{"formula": "CaLaAuSi3", "sg": "Fmmm", "xc": "r²SCAN", "cell volume V [Å³]": 1049, "number of atoms in the cell": 48, "volume per atom [Å³]": 21.86}
{"formula": "tetragonal USb2", "sg": "P4/nmm", "xc": "PET-OMat-S (machine-learned potential)", "remark": "not the ground state", "cell volume V [Å³]": 162.1, "number of formula units Z": 2, "volume per atom [Å³]": 27.01}